Simulation summary

crystal & symmetry & method & result \\
\hline
LaErAg2Si2 & P-3m1, #164 & DFT-r2SCAN & unit-cell volume 132.0 Å³; number of formula units Z 1 \\
AuBiSe2 & P3m1 & DFT-PBEsol & unit-cell volume (Z = 1) 114.6 Å³ \\
Y3O3ICl2 & C2/m, #12 & r2SCAN+rVV10 & unit-cell volume (36 atoms) 763.2 Å³; volume per atom 21.20 Å³ \\
calcium magnesium orthosilicate olivine & - & r2SCAN+rVV10 & unit-cell volume 336.8 Å³; number of formula units Z 4; volume per atom 12.03 Å³ \\
Mn3TiN3 & Pmmm, #47 & DFT-r2SCAN & unit-cell volume 70.42 Å³; number of atoms in the cell 7 \\
Ca5Ag4Ge & P4/mmm, #123 & DFT-r2SCAN & unit-cell volume (10 atoms) 247.5 Å³; volume per atom 24.75 Å³ \\
La2MgS4 & Pnma, #62 & r2SCAN+rVV10 & unit-cell volume (Z = 4) 784.8 Å³ \\
BeHPO4·5H2O & P1 & r2SCAN+rVV10 & unit-cell volume 169.8 Å³; number of atoms in the cell 22 \\